| Crystal | Symmetry | Method | Result |
|---|---|---|---|
| C₂HfTiW | #160 | PBEsol+DMFT | electronic specific heat coefficient Cel/T 3.935 mJ/(mol K²) |
| WAs2 | C2/m | r²SCAN | energy above the convex hull 17 meV per atom; cohesive energy per atom 4.63 eV atom⁻¹; DOS at the Fermi level 0.35 per eV per atom; unrenormalised electronic heat capacity coefficient 2.43 mJ/(mol K²); density ρ 10.86 g cm⁻³; E_form (SOC) -0.048 eV atom⁻¹ |